Computed values

Zr2SbAs [R3m]
functional: r²SCAN
absorption cross section per unit volume of a small sphere in water from 400 to 700 nm: 14 μm²/μm³
absorption cross section per unit volume of a small sphere in water from 700 to 1350 nm: 5.0 μm²/μm³

Rh5PdSn3 [P63/mcm]
functional: r²SCAN
absorption cross section per unit volume of a small sphere in water from 400 to 700 nm: 18 μm²/μm³
absorption cross section per unit volume of a small sphere in water from 700 to 1350 nm: 5.0 μm²/μm³

Pt3CuBe2 [P4/mmm]
functional: r²SCAN
absorption cross section per unit volume of a small sphere in water from 400 to 700 nm: 15 μm²/μm³
absorption cross section per unit volume of a small sphere in water from 700 to 1350 nm: 5.5 μm²/μm³

Pt6GaSn [P4/mmm]
functional: r²SCAN
absorption cross section per unit volume of a small sphere in water from 400 to 700 nm: 9.3 μm²/μm³
absorption cross section per unit volume of a small sphere in water from 700 to 1350 nm: 2.1 μm²/μm³

Zr3AlO [Cmcm]
functional: r²SCAN
absorption cross section per unit volume of a small sphere in water from 400 to 700 nm: 15 μm²/μm³
absorption cross section per unit volume of a small sphere in water from 700 to 1350 nm: 6.8 μm²/μm³

TiGa3 [Pm-3m]
functional: r²SCAN
absorption cross section per unit volume of a small sphere in water from 400 to 700 nm: 13 μm²/μm³
absorption cross section per unit volume of a small sphere in water from 700 to 1350 nm: 6.1 μm²/μm³

SrCa2Ag4 [Immm]
functional: r²SCAN
absorption cross section per unit volume of a small sphere in water from 400 to 700 nm: 39 μm²/μm³
absorption cross section per unit volume of a small sphere in water from 700 to 1350 nm: 5.5 μm²/μm³

Ta2Nb5W5 [C2/m]
functional: r²SCAN
absorption cross section per unit volume of a small sphere in water from 400 to 700 nm: 12 μm²/μm³
absorption cross section per unit volume of a small sphere in water from 700 to 1350 nm: 4.6 μm²/μm³

Sc2Pt4Ga3 [C2/m]
functional: r²SCAN
absorption cross section per unit volume of a small sphere in water from 400 to 700 nm: 17 μm²/μm³
absorption cross section per unit volume of a small sphere in water from 700 to 1350 nm: 4.1 μm²/μm³

Ta4Nb5W [P4/mmm]
functional: r²SCAN
absorption cross section per unit volume of a small sphere in water from 400 to 700 nm: 14 μm²/μm³
absorption cross section per unit volume of a small sphere in water from 700 to 1350 nm: 5.2 μm²/μm³

CaRhGa2 [Pnma]
functional: r²SCAN
absorption cross section per unit volume of a small sphere in water from 400 to 700 nm: 17 μm²/μm³
absorption cross section per unit volume of a small sphere in water from 700 to 1350 nm: 5.2 μm²/μm³

Ti5Ni4Ru [P4/mmm]
functional: r²SCAN
absorption cross section per unit volume of a small sphere in water from 400 to 700 nm: 9.7 μm²/μm³
absorption cross section per unit volume of a small sphere in water from 700 to 1350 nm: 8.0 μm²/μm³

Ba2MgGa2 [C2/m]
functional: r²SCAN
absorption cross section per unit volume of a small sphere in water from 400 to 700 nm: 18 μm²/μm³
absorption cross section per unit volume of a small sphere in water from 700 to 1350 nm: 6.9 μm²/μm³

La3Ge2Cl [Immm]
functional: r²SCAN
absorption cross section per unit volume of a small sphere in water from 400 to 700 nm: 15 μm²/μm³
absorption cross section per unit volume of a small sphere in water from 700 to 1350 nm: 7.7 μm²/μm³

SrAuSb [P-6m2]
functional: r2SCAN+rVV10
absorption cross section per unit volume of a small sphere in water from 400 to 700 nm: 9.8 μm²/μm³
absorption cross section per unit volume of a small sphere in water from 700 to 1350 nm: 3.1 μm²/μm³

CrFe2Pt [I4/mmm]
functional: r²SCAN
absorption cross section per unit volume of a small sphere in water from 400 to 700 nm: 9.6 μm²/μm³
absorption cross section per unit volume of a small sphere in water from 700 to 1350 nm: 4.0 μm²/μm³

CaPdPt2Si2 [P-3m1]
functional: r²SCAN
absorption cross section per unit volume of a small sphere in water from 400 to 700 nm: 26 μm²/μm³
absorption cross section per unit volume of a small sphere in water from 700 to 1350 nm: 3.6 μm²/μm³

ThCu4Al8 [I4/mmm]
functional: r²SCAN
absorption cross section per unit volume of a small sphere in water from 400 to 700 nm: 11 μm²/μm³
absorption cross section per unit volume of a small sphere in water from 700 to 1350 nm: 2.9 μm²/μm³

SrNiAlSi2 [I-4m2]
functional: r²SCAN
absorption cross section per unit volume of a small sphere in water from 400 to 700 nm: 14 μm²/μm³
absorption cross section per unit volume of a small sphere in water from 700 to 1350 nm: 7.1 μm²/μm³

Ba3Pt4In2Ga2 [P-3m1]
functional: r²SCAN
absorption cross section per unit volume of a small sphere in water from 400 to 700 nm: 25 μm²/μm³
absorption cross section per unit volume of a small sphere in water from 700 to 1350 nm: 7.2 μm²/μm³

Nb6W5Al [Immm]
functional: r²SCAN
absorption cross section per unit volume of a small sphere in water from 400 to 700 nm: 12 μm²/μm³
absorption cross section per unit volume of a small sphere in water from 700 to 1350 nm: 3.4 μm²/μm³

1T-TiSe2
functional: r2SCAN+rVV10
absorption cross section per unit volume of a small sphere in water from 400 to 700 nm: 15 μm²/μm³
absorption cross section per unit volume of a small sphere in water from 700 to 1350 nm: 4.1 μm²/μm³

Sr5Au2In [I4/mcm]
functional: r²SCAN
absorption cross section per unit volume of a small sphere in water from 400 to 700 nm: 52 μm²/μm³
absorption cross section per unit volume of a small sphere in water from 700 to 1350 nm: 7.3 μm²/μm³

Y3Cu5 [Cmcm]
functional: r²SCAN
absorption cross section per unit volume of a small sphere in water from 400 to 700 nm: 26 μm²/μm³
absorption cross section per unit volume of a small sphere in water from 700 to 1350 nm: 3.8 μm²/μm³

ErNiP [P63/mmc]
functional: r²SCAN
absorption cross section per unit volume of a small sphere in water from 400 to 700 nm: 21 μm²/μm³
absorption cross section per unit volume of a small sphere in water from 700 to 1350 nm: 7.4 μm²/μm³

ScHfCu2Ge2 [P3m1]
functional: r²SCAN
absorption cross section per unit volume of a small sphere in water from 400 to 700 nm: 12 μm²/μm³
absorption cross section per unit volume of a small sphere in water from 700 to 1350 nm: 3.7 μm²/μm³

MgCu5 [Cmmm]
functional: r²SCAN
absorption cross section per unit volume of a small sphere in water from 400 to 700 nm: 30 μm²/μm³
absorption cross section per unit volume of a small sphere in water from 700 to 1350 nm: 1.0 μm²/μm³

Y2Rh3IrSi4 [P-4m2]
functional: r²SCAN
absorption cross section per unit volume of a small sphere in water from 400 to 700 nm: 21 μm²/μm³
absorption cross section per unit volume of a small sphere in water from 700 to 1350 nm: 5.0 μm²/μm³

La2Ag3Ga [Imm2]
functional: r²SCAN
absorption cross section per unit volume of a small sphere in water from 400 to 700 nm: 28 μm²/μm³
absorption cross section per unit volume of a small sphere in water from 700 to 1350 nm: 6.1 μm²/μm³

Fe2VGa [P4/mmm]
functional: r²SCAN
absorption cross section per unit volume of a small sphere in water from 400 to 700 nm: 9.8 μm²/μm³
absorption cross section per unit volume of a small sphere in water from 700 to 1350 nm: 3.0 μm²/μm³

CaB2C [P42/mbc]
functional: r²SCAN
absorption cross section per unit volume of a small sphere in water from 400 to 700 nm: 25 μm²/μm³
absorption cross section per unit volume of a small sphere in water from 700 to 1350 nm: 13 μm²/μm³

MgZrZn6 [Amm2]
functional: r²SCAN
absorption cross section per unit volume of a small sphere in water from 400 to 700 nm: 12 μm²/μm³
absorption cross section per unit volume of a small sphere in water from 700 to 1350 nm: 4.7 μm²/μm³